ScMnFe2C in P4/mmm / OFR2 / net moment per formula unit 3.99 μB
BiGa2FeO6 in R3 / DFT (PBEsol) (remark: not the ground state) / net moment 5.0 μB per formula unit
ErRh4B4 in I41/acd / r2SCAN meta-GGA (remark: 4f moments left out) / total magnetic moment 0.00 μB/formula unit
LaMgSb2 in P4/nmm / r2SCAN+rVV10 / total spin moment per formula unit 0.4 μB